DFT results

We ran PET-MAD-S 1.6 (machine-learned potential) on ordered MgAs0.5P3.5 in P1, triclinic and found that its volume of the unit cell (10 atoms) is 201.9 Å³. We ran r2SCAN+rVV10 on Zn2SiTe4 in I-4, tetragonal and found that its cell volume is 406.8 Å³, its number of formula units Z is 2 and its volume per atom is 29.06 Å³. We ran MACE-MPA-0 (machine-learned potential) on IrCoTa2Zr2Si4 in C222, orthorhombic and found that its cell volume is 325.7 Å³ and its number of atoms in the cell is 20. When Zn2CdHgTe4 in Cm is calculated with DFT (PBEsol), the volume of the unit cell (16 atoms) is 492.7 Å³ and the volume per atom is 30.80 Å³. We ran DFT-LDA on Se5S in P1, triclinic and found that its cell volume (6 atoms) is 135.9 Å³ and its volume per atom is 22.64 Å³. When GaMnCsF6 in Imma, orthorhombic is calculated with r2SCAN+U, the conventional cell volume is 578.9 Å³ and the number of atoms in the cell is 36. We ran r2SCAN meta-GGA on Zr7N9 in Immm, orthorhombic and found that its unit cell volume is 423.4 Å³ and its number of formula units Z is 2. When VS in Pnma, orthorhombic is calculated with MS0, the unit cell volume is 108.5 Å³, the number of formula units Z is 4 and the volume per atom is 13.56 Å³. We ran r2SCAN+D4 on GaNd3C3 in Pmma, orthorhombic and found that its unit-cell volume is 278.6 Å³ and its number of formula units Z is 2. When InNbTaC in P-3m1, trigonal is calculated with rev-vdW-DF2, the unit cell volume (8 atoms) is 125.5 Å³ and the volume per atom is 15.69 Å³. We ran DFT (PBE) on ordered Sn0.5Ge2Si0.5N4 in R3m, rhombohedral and found that its volume of the conventional unit cell (hexagonal axes, 42 atoms) is 453.0 Å³. We ran DFT (PBEsol) on AlGaNP in P3m1, trigonal and found that its unit cell volume is 121.1 Å³, its number of atoms in the cell is 8 and its volume per atom is 15.14 Å³.